DFT results

Crystal & Symmetry & Case & Functional & Remark & Result \\
\hline
SrY2O4 & Pnma & O vacancy, site 4c at 0.49 0.25 0.28, in the growth that favours it most & r²SCAN with HSE06 band edges & further charges may be stable & defect formation energy at the valence band maximum (q = +2) -6.17 eV; defect formation energy at the valence band maximum (q = +1) -3.16 eV; defect formation energy at the valence band maximum (q = 0) 1.13 eV \\
hexagonal Y₂O₂S & P-3m1 & oxygen monovacancy, at the defect's most favorable μ limit & r²SCAN with HSE06 band edges & - & defect formation energy at the valence band maximum (q = +2) -4.76 eV; defect formation energy at the valence band maximum (q = +1) -2.72 eV; defect formation energy at the valence band maximum (q = 0) 0.16 eV; defect formation energy at the valence band maximum (q = -1) 4.11 eV; defect formation energy at the valence band maximum (q = -2) 8.24 eV; defect formation energy at the valence band maximum (q = -3) 12.77 eV \\
Cu₂CdGeTe₂Se₂ & Fmm2 & substitutional aluminum impurity at the germanium site, at the defect's most favorable μ limit & r²SCAN+rVV10 with HSE06 band edges & - & defect formation energy at the valence band maximum (q = 0) 0.84 eV; defect formation energy at the valence band maximum (q = -1) 0.87 eV \\
InGaN₂ & Pmc2₁ & gallium-on-indium antisite defect, atomic chemical potentials pinned by the products of host decomposition & r²SCAN with HSE06 band edges & - & defect formation energy at the valence band maximum (q = 0) 0.12 eV \\